Computed values

tetragonal NpFe2Si2(100) surface [I4/mmm], thickness t = 7.8 Å; DFT (LDA) (remark: doubtful); work function 4.6 eV
cubic TiCoPtZn(110) surface [F-43m], TiCoPtZn termination above TiCoPtZn; DFT-r2SCAN; work function 4.6 eV